First-principles data

Q: What does r2SCAN meta-GGA give for Ba3Ag11 [Immm]?
A: The unit cell volume (28 atoms) is 680.4 Å³.

Task: estimate the HSE06 hybrid DFT result for KScS2 [P63/mmc].
Answer: unit cell volume 184.0 Å³ and number of atoms in the cell 8

Q: What does HSE06 hybrid DFT give for In7AlAs8 [F-43m]?
A: The unit cell volume is 1771 Å³ and the number of atoms in the cell is 64.

Task: estimate the PET-OMat-S (machine-learned potential) result for trigonal MgHgZn₂S₄ [No. 156].
Answer: unit cell volume 180.1 Å³ and number of formula units Z 1

Q: What does DFT (PBEsol) give for WPt2 [I4/mmm]?
A: The unit cell volume is 91.70 Å³ and the number of formula units Z is 2.

Task: estimate the r2SCAN meta-GGA result for tetragonal LiAgS [No. 129].
Answer: unit cell volume 104.6 Å³ and number of formula units Z 2

Task: estimate the r2SCAN meta-GGA result for ZnCd2Te3 [P3m1].
Answer: unit cell volume (Z = 2) 395.7 Å³ and volume per atom 32.98 Å³

Q: What does r2SCAN meta-GGA give for monoclinic Sr₃Ca₂SnS₆ [No. 12]?
A: The unit cell volume (24 atoms) is 616.8 Å³.

Q: What does PET-OMat-S (machine-learned potential) give for monoclinic Ba₄PI₅ [No. 12]?
A: The unit cell volume (Z = 2) is 1003 Å³.

Task: estimate the r2SCAN meta-GGA result for rhombohedral Yb₂Pd₃Ir [No. 166] (remark: doubtful: two programs disagree under PBEsol).
Answer: unit cell volume (hexagonal axes, 18 atoms) 319.7 Å³

Task: estimate the DFT-LDA result for perovskite NaZnF₃.
Answer: unit cell volume 220.7 Å³ and number of atoms in the cell 20

Q: What does r²SCAN+rVV10 give for Bi2CuO4Br [C2/m]?
A: The unit cell volume is 262.9 Å³ and the number of atoms in the cell is 16.

Task: estimate the DFT (PBEsol) result for cubic K₂AgInCl₆ [No. 225].
Answer: unit cell volume 1078 Å³ and number of formula units Z 4

Task: estimate the DFT (PBE) result for monoclinic SiO₂ [No. 9].
Answer: unit cell volume (Z = 8) 379.3 Å³

Q: What does PET-MAD-S 1.6 (machine-learned potential) give for monoclinic CsKZn₂P₂ [No. 12]?
A: The unit cell volume (12 atoms) is 311.4 Å³.

Q: What does GFN1-xTB (tight binding) give for rhombohedral AlB₅N₆ [No. 146]?
A: The unit cell volume (hexagonal axes) is 243.5 Å³, the number of formula units Z is 3 and the volume per atom is 6.763 Å³.

Task: estimate the BEEF-vdW result for orthorhombic LaCdGa₃ [No. 22].
Answer: unit cell volume (Z = 4) 447.8 Å³

Q: What does HISS give for orthorhombic Li₃Cl₂At [No. 44]?
A: The unit cell volume (12 atoms) is 296.7 Å³.

Q: What does PET-MAD-S 1.6 (machine-learned potential) give for trigonal Zn₆Se₂STe₃ [No. 157]?
A: The unit cell volume is 300.6 Å³ and the number of formula units Z is 1.

Q: What does r2SCAN meta-GGA give for orthorhombic Mg₂InO₂(BO₃) [No. 36]?
A: The unit cell volume (36 atoms) is 369.7 Å³.

Q: What does r²SCAN+rVV10 give for Zn3O2(CO3) [C2]?
A: The unit cell volume is 230.2 Å³ and the number of atoms in the cell is 18.

Task: estimate the HSE06 hybrid DFT result for triclinic Sr₁₆Co₇PdMo₈O₄₈ [No. 2].
Answer: unit cell volume 993.6 Å³ and number of atoms in the cell 80

Q: What does SCAN give for tetragonal GaS [No. 139]?
A: The unit cell volume (Z = 4) is 142.1 Å³ and the volume per atom is 17.77 Å³.

Task: estimate the DFT-LDA result for tetragonal Rb₂SnBr₄Cl₂ [No. 139].
Answer: unit cell volume 523.0 Å³ and number of formula units Z 2